Computed values

| Formula | Symmetry | Theory | Result |
|---|---|---|---|
| tetragonal Zr₄ZnSn | P4/mcc, no. 124 | r2SCAN | Im ε_inter at ħω = 0.5 eV 72; Im ε_inter at ħω = 0.75 eV 48; Im ε_inter at ħω = 1 eV 33; Im ε_inter at ħω = 1.25 eV 24; Im ε_inter at ħω = 1.5 eV 20; Im ε_inter at ħω = 2 eV 19 |
| tetragonal Ta₂Cu | I4/mmm, no. 139 | r2SCAN | Im ε_inter at ħω = 0.5 eV 52; Im ε_inter at ħω = 0.75 eV 44; Im ε_inter at ħω = 1 eV 37; Im ε_inter at ħω = 1.25 eV 34; Im ε_inter at ħω = 1.5 eV 26; Im ε_inter at ħω = 2 eV 19 |
| BiScTaO6 | P42nm | r2SCAN | Im ε_inter at ħω = 3 eV 1.8; Im ε_inter at ħω = 5 eV 2.6 |
| tetragonal Rh₃ZnAl₂ | P4/mmm, no. 123 | r2SCAN | Im ε_inter at ħω = 3 eV 12; Im ε_inter at ħω = 5 eV 4.5 |
| hexagonal Ni₂NbAl | P6₃/mmc, no. 194 | r2SCAN | Im ε_inter at ħω = 3 eV 23; Im ε_inter at ħω = 5 eV 9.3 |
| tetragonal FeNi₂Rh | I4/mmm, no. 139 | r2SCAN | Im ε_inter at ħω = 3 eV 15; Im ε_inter at ħω = 5 eV 5.3 |
| ZrAgAu6 | C2/m | r2SCAN | Im ε_inter at ħω = 0.5 eV 60; Im ε_inter at ħω = 0.75 eV 43; Im ε_inter at ħω = 1 eV 33; Im ε_inter at ħω = 1.25 eV 31; Im ε_inter at ħω = 1.5 eV 22; Im ε_inter at ħω = 2 eV 18 |
| Sc6Rh2Zn | Immm | r2SCAN | Im ε_inter at ħω = 3 eV 11; Im ε_inter at ħω = 5 eV 7.7 |
| orthorhombic Y₆GaAl₅ | Cmmm, no. 65 | r2SCAN | Im ε_inter at ħω = 0.5 eV 3.4; Im ε_inter at ħω = 0.75 eV 8.9; Im ε_inter at ħω = 1 eV 14; Im ε_inter at ħω = 1.25 eV 30; Im ε_inter at ħω = 1.5 eV 43; Im ε_inter at ħω = 2 eV 31 |
| BaPd2SnBi | P21/m | r2SCAN+rVV10 | Im ε_inter at ħω = 0.5 eV 53; Im ε_inter at ħω = 0.75 eV 38; Im ε_inter at ħω = 1 eV 31; Im ε_inter at ħω = 1.25 eV 26; Im ε_inter at ħω = 1.5 eV 19; Im ε_inter at ħω = 2 eV 12 |
| hexagonal Pt₂GaSn | P6̄m2, no. 187 | r2SCAN | Im ε_inter at ħω = 0.5 eV 7.7; Im ε_inter at ħω = 0.75 eV 5.0; Im ε_inter at ħω = 1 eV 6.3; Im ε_inter at ħω = 1.25 eV 11; Im ε_inter at ħω = 1.5 eV 18; Im ε_inter at ħω = 2 eV 10 |
| monoclinic Y₆GeSb₃Se₂ | C2/m, no. 12 | r2SCAN+rVV10 | Im ε_inter at ħω = 3 eV 10; Im ε_inter at ħω = 5 eV 9.3 |
| monoclinic Nb₂PdSe₄S₂ | C2/m, no. 12 | r2SCAN+rVV10 | Im ε_inter at ħω = 3 eV 12; Im ε_inter at ħω = 5 eV 9.9 |
| La2PdZn2 | C2/m | r2SCAN | Im ε_inter at ħω = 3 eV 8.8; Im ε_inter at ħω = 5 eV 5.4 |
| tetragonal Sr₂RhZn₃Ga₄ | P4̄m2, no. 115 | r2SCAN | Im ε_inter at ħω = 0.5 eV 58; Im ε_inter at ħω = 0.75 eV 58; Im ε_inter at ħω = 1 eV 29; Im ε_inter at ħω = 1.25 eV 28; Im ε_inter at ħω = 1.5 eV 33; Im ε_inter at ħω = 2 eV 13 |
| monoclinic Pd₈AgAs₂ | C2/m, no. 12 | r2SCAN | Im ε_inter at ħω = 0.5 eV 72; Im ε_inter at ħω = 0.75 eV 45; Im ε_inter at ħω = 1 eV 37; Im ε_inter at ħω = 1.25 eV 28; Im ε_inter at ħω = 1.5 eV 24; Im ε_inter at ħω = 2 eV 17 |